First-principles data

| Compound | Space group | Theory | Hole effective mass (harmonic mean over directions) [m0] |
|---|---|---|---|
| Al$_{4}$As$_{3}$In$_{2}$P$_{3}$ | P3m1, No. 156 | DFT-PBEsol | 0.244 |
| ordered Sn$_{0.5}$Ge$_{0.1}$Si$_{0.4}$ | Imm2, No. 44 | DFT-r2SCAN | 0.091 |